Calculated properties

Formula	Symmetry	System	Functional	Remark	Result	experiment
Mg4Cd4S7Se	P3m1	-	GLLB-SC	-	hole conductivity effective mass (directional harmonic mean) 0.716 mₑ	-
Na4GaI5	C2/m	-	DFT-r2SCAN	-	hole conductivity effective mass (directional harmonic mean) 1.095 mₑ	-
MgTiO3	Cmcm	-	DFT-r2SCAN	-	hole conductivity effective mass (directional harmonic mean) 0.791 mₑ; Voigt–Reuss–Hill shear modulus 69.07 GPa; Young's modulus E in the Hill approximation 184.3 GPa; ν (Hill average) 0.334; longitudinal wave velocity of the polycrystalline aggregate 8.185 km/s	MgTiO3 (ilmenite structure, R-3): longitudinal speed of sound 8.38 km/s (polycrystal)
WMoN₄	P6̄m2, hexagonal	(112̄0)-plane biaxial strain: +3%, cell clamped out of plane	DFT-r2SCAN	-	hole conductivity effective mass (directional harmonic mean) 0.450 mₑ; E(ε) − E(0) 48.85 meV/atom; average in-plane normal stress (+ tensile, − compressive) 25.81 GPa	-
MgCdZn2Se4	I-42m	-	DFT-r2SCAN	-	hole conductivity effective mass (directional harmonic mean) 0.351 mₑ	-
C₁₄H₉I	Pnma, orthorhombic	at a pressure of 6 GPa	r²SCAN+D3(BJ)	doubtful	hole conductivity effective mass (directional harmonic mean) 1.539 mₑ	-
VAg₃Te₄	P4̄3m, cubic	-	DFT-PBEsol	-	hole conductivity effective mass (directional harmonic mean) 0.416 mₑ; Voigt–Reuss–Hill shear modulus 8.62 GPa; Young's modulus E in the Hill approximation 22.83 GPa; second-order elastic constant C11 38.29 GPa; second-order elastic constant C12 13.21 GPa	-
CuRbTe	P6̄m2, hexagonal	-	DFT-PBEsol	-	hole conductivity effective mass (directional harmonic mean) 0.246 mₑ; Voigt–Reuss–Hill shear modulus 19.40 GPa; Young's modulus E in the Hill approximation 48.51 GPa; second-order elastic constant C11 84.27 GPa; second-order elastic constant C12 33.54 GPa	-